Within HLE16, ordered Sc0.25In0.5Ga0.25N (space group Cmmm) is found to have a calculated direct band gap of 1.359 eV. Mn2 S4 Sr1 (space group Fdd2) (T = 300 K) was studied in r2SCAN meta-GGA, where its phonon thermal conductivity (κph) equals 2.4 W/m-K, its κL (isotopically pure) equals 2.4 W/m-K, its κL at 100 nm grain size equals 1.7 W/m-K, its lattice thermal diffusivity equals 1.4 mm²/s, its isochoric heat capacity Cv equals 1.72 MJ/(m³ K) and its heat-capacity-weighted anharmonic linewidth (% of frequency) equals 2.0.